r²SCAN+rVV10 predicts that BaSr5Po6 (C2/m) has a mean net atomic charge of Ba from Bader analysis of 1.36 e, a mean net atomic charge of Sr from Bader analysis of 1.46 e and a mean net atomic charge of Po from Bader analysis of -1.45 e. r2SCAN gives CaZrGeO5 (P-1, triclinic) a mean net atomic charge of Ca from Bader analysis of 1.64 e, a mean net atomic charge of Zr from Bader analysis of 2.71 e, a mean net atomic charge of Ge from Bader analysis of 2.46 e and a mean net atomic charge of O from Bader analysis of -1.36 e. r2SCAN gives TiV2Co (Immm, orthorhombic) a mean net atomic charge of Ti from Bader analysis of 1.15 e, a mean net atomic charge of V from Bader analysis of 0.15 e and a mean net atomic charge of Co from Bader analysis of -1.45 e. r2SCAN predicts that FePt5Ga2 (Cmmm, orthorhombic) has a mean net atomic charge of Fe from Bader analysis of 0.90 e, a mean net atomic charge of Pt from Bader analysis of -0.54 e and a mean net atomic charge of Ga from Bader analysis of 0.91 e. r²SCAN+rVV10 gives C11H12N2O (P21, monoclinic) a mean net atomic charge of C from Bader analysis of 0.20 e, a mean net atomic charge of H from Bader analysis of 0.06 e, a mean net atomic charge of O from Bader analysis of -1.24 e and a mean net atomic charge of N from Bader analysis of -0.89 e. r²SCAN+rVV10 gives Cs2PaOI5 (I4mm, tetragonal) a mean net atomic charge of Cs from Bader analysis of 0.85 e, a mean net atomic charge of Pa from Bader analysis of 2.42 e, a mean net atomic charge of O from Bader analysis of -1.04 e and a mean net atomic charge of I from Bader analysis of -0.62 e. r2SCAN predicts that potassium hexafluoroiodate (R-3, rhombohedral) has a mean net atomic charge of K from Bader analysis of 0.93 e, a mean net atomic charge of I from Bader analysis of 3.10 e and a mean net atomic charge of F from Bader analysis of -0.67 e. r2SCAN predicts that SrRu2Sn2B (P4/mmm) has a mean net atomic charge of Sr from Bader analysis of 1.35 e, a mean net atomic charge of Ru from Bader analysis of -0.47 e, a mean net atomic charge of Sn from Bader analysis of -0.07 e and a mean net atomic charge of B from Bader analysis of -0.27 e. r²SCAN+rVV10 predicts that Tl3SnBr6 (R-3) has a mean net atomic charge of Tl from Bader analysis of 0.69 e, a mean net atomic charge of Sn from Bader analysis of 1.49 e and a mean net atomic charge of Br from Bader analysis of -0.59 e. r2SCAN gives Sc6P2Te3S (C2/m, monoclinic) a mean net atomic charge of Sc from Bader analysis of 1.61 e, a mean net atomic charge of P from Bader analysis of -2.03 e, a mean net atomic charge of Te from Bader analysis of -1.31 e and a mean net atomic charge of S from Bader analysis of -1.67 e. r2SCAN predicts that CaZn4Si3 (P4/mmm, tetragonal) has a mean net atomic charge of Ca from Bader analysis of 1.41 e, a mean net atomic charge of Zn from Bader analysis of 0.17 e and a mean net atomic charge of Si from Bader analysis of -0.70 e. r2SCAN gives CeIr2B2 (Fddd, orthorhombic) a mean net atomic charge of Ce from Bader analysis of 1.64 e, a mean net atomic charge of Ir from Bader analysis of -0.87 e and a mean net atomic charge of B from Bader analysis of 0.05 e. r2SCAN predicts that CoNiZnGa (F-43m, cubic) has a mean net atomic charge of Co from Bader analysis of -0.13 e, a mean net atomic charge of Ni from Bader analysis of -0.35 e, a mean net atomic charge of Zn from Bader analysis of 0.24 e and a mean net atomic charge of Ga from Bader analysis of 0.25 e. r2SCAN gives WRuIr6 (P4/mmm, tetragonal) a mean net atomic charge of W from Bader analysis of 1.32 e, a mean net atomic charge of Ru from Bader analysis of 0.36 e and a mean net atomic charge of Ir from Bader analysis of -0.28 e. r2SCAN gives strontium metatantalate (P-31m, trigonal) a mean net atomic charge of Sr from Bader analysis of 1.72 e, a mean net atomic charge of Ta from Bader analysis of 3.01 e and a mean net atomic charge of O from Bader analysis of -1.29 e. r²SCAN+rVV10 predicts that CmHCl2 (R3m) has an average QTAIM charge on Cm of 1.93 e, a mean net atomic charge of H from Bader analysis of -0.57 e and a mean net atomic charge of Cl from Bader analysis of -0.68 e.